## tetragonal RbRhF₄ [I4/mcm, #140]
r2SCAN shifted to the HSE06 gap results
photon energy at which the direct absorption coefficient reaches 1 μm⁻¹: 3.55 eV
calculated optical absorption onset relative to E_g: 0.79 eV
photon energy at which the direct absorption coefficient reaches 10 μm⁻¹: 3.57 eV
α_direct at λ = 589 nm: 0.00 per μm
ideal PCE at 0.5 μm absorber thickness (direct transitions only): 0.9 %

## CsRbPdF6 [P3m1]
r2SCAN shifted to the HSE06 gap results
photon energy at which the direct absorption coefficient reaches 1 μm⁻¹: 4.66 eV
calculated optical absorption onset relative to E_g: 0.12 eV
photon energy at which the direct absorption coefficient reaches 10 μm⁻¹: 6.00 eV
α_direct at λ = 589 nm: 0.00 per μm
ideal PCE at 0.5 μm absorber thickness (direct transitions only): 0.0 %

## 8H hexagonal barium manganite
r2SCAN+U shifted to the HSE06 gap results
photon energy at which the direct absorption coefficient reaches 1 μm⁻¹: 3.69 eV
calculated optical absorption onset relative to E_g: 0.21 eV
photon energy at which the direct absorption coefficient reaches 10 μm⁻¹: 3.77 eV
α_direct at λ = 589 nm: 0.00 per μm
ideal PCE at 0.5 μm absorber thickness (direct transitions only): 0.6 %

## monoclinic Ba₃NpO₆ [C2/m, #12]
r2SCAN shifted to the HSE06 gap results
photon energy at which the direct absorption coefficient reaches 1 μm⁻¹: 5.02 eV
calculated optical absorption onset relative to E_g: 0.92 eV
photon energy at which the direct absorption coefficient reaches 10 μm⁻¹: 5.23 eV
α_direct at λ = 589 nm: 0.00 per μm
ideal PCE at 0.5 μm absorber thickness (direct transitions only): 0.0 %

## C6H4O2NCl [P-1]
r2SCAN+rVV10 shifted to the HSE06 gap results
photon energy at which the direct absorption coefficient reaches 1 μm⁻¹: 4.52 eV
calculated optical absorption onset relative to E_g: 0.07 eV
photon energy at which the direct absorption coefficient reaches 10 μm⁻¹: 4.55 eV
α_direct at λ = 589 nm: 0.00 per μm
ideal PCE at 0.5 μm absorber thickness (direct transitions only): 0.0 %

## Ba2Pb(AsO4)2 [R-3m]
r2SCAN shifted to the HSE06 gap + spin-orbit coupling results
photon energy at which the direct absorption coefficient reaches 1 μm⁻¹: 5.11 eV
calculated optical absorption onset relative to E_g: 0.22 eV
photon energy at which the direct absorption coefficient reaches 10 μm⁻¹: 5.11 eV
α_direct at λ = 589 nm: 0.00 per μm
ideal PCE at 0.5 μm absorber thickness (direct transitions only): 0.0 %

## monoclinic LiGe₂MoO₆ [C2/c, #15]
r2SCAN+U shifted to the HSE06 gap results
photon energy at which the direct absorption coefficient reaches 1 μm⁻¹: 3.54 eV
calculated optical absorption onset relative to E_g: 0.74 eV
photon energy at which the direct absorption coefficient reaches 10 μm⁻¹: 4.70 eV
α_direct at λ = 589 nm: 0.00 per μm
ideal PCE at 0.5 μm absorber thickness (direct transitions only): 2.3 %

## orthorhombic Cu₂ZnO₃ [Pmmn, #59]
r2SCAN shifted to the HSE06 gap results
photon energy at which the direct absorption coefficient reaches 1 μm⁻¹: 3.68 eV
calculated optical absorption onset relative to E_g: 0.35 eV
photon energy at which the direct absorption coefficient reaches 10 μm⁻¹: 3.77 eV
α_direct at λ = 589 nm: 0.00 per μm
ideal PCE at 0.5 μm absorber thickness (direct transitions only): 0.6 %